Calculated properties

When monoclinic GeK2O3 (space group #15) is calculated with PBE, the volume of the unit cell (24 atoms) is 475.1 Å³ and the volume per atom is 19.80 Å³.

We ran r2SCAN+D4 on orthorhombic GeSe and found that its unit-cell volume (Z = 4) is 191.6 Å³.

When monoclinic Cl3Mg3P (space group #6) is calculated with PBEsol, the cell volume is 189.8 Å³, the number of atoms in the cell is 7 and the volume per atom is 27.12 Å³.

When Ti8V3CrIr4 (space group Pm-3m) is calculated with PBEsol, the unit-cell volume (16 atoms) is 228.3 Å³.

When trigonal Ge3SeTe2 (space group #156) is calculated with r2SCAN, the unit cell volume is 158.9 Å³ and the number of atoms in the cell is 6.

When monoclinic O4WZn is calculated with MACE-MPA-0 (machine-learned potential), the cell volume V is 139.2 Å³ and the number of atoms in the cell is 12.

When trigonal CsHKP (space group #156) is calculated with BEEF-vdW, the unit cell volume is 138.7 Å³ and the number of atoms in the cell is 4.

When Li2FeS3 (space group Cm) is calculated with PBEsol, the unit cell volume (24 atoms) is 439.3 Å³.

We ran r2SCAN+U+rVV10 on orthorhombic I5MnW (space group #20) and found that its volume of the unit cell (Z = 4) is 1048 Å³.

We ran r2SCAN+rVV10 on hexagonal LuS6TlZr2 (space group #193) and found that its unit cell volume (Z = 2) is 551.8 Å³.

When monoclinic BaS4Zr (space group #15) is calculated with PBEsol, the volume of the conventional unit cell is 695.9 Å³ and the number of atoms in the cell is 24.

When monoclinic CoCu2Ni2O5 (space group #12) is calculated with r2SCAN+U, the volume of the conventional unit cell (20 atoms) is 192.4 Å³.

When tetragonal Ag2Co3Cu2 (space group #107) is calculated with SevenNet-l3i5 (machine-learned potential), the cell volume V is 190.4 Å³ and the number of atoms in the cell is 14.

We ran PBEsol on monoclinic AlInN5Sc2Y (space group #8) and found that its cell volume (Z = 2) is 231.6 Å³.

We ran r2SCAN+rVV10 on Nb2Co2GaSb (space group I-42d) and found that its unit cell volume is 389.3 Å³, its number of atoms in the cell is 24 and its volume per atom is 16.22 Å³.

When orthorhombic CdCu2S2SnTe2 (space group #42) is calculated with r2SCAN, the unit cell volume (Z = 4) is 814.8 Å³.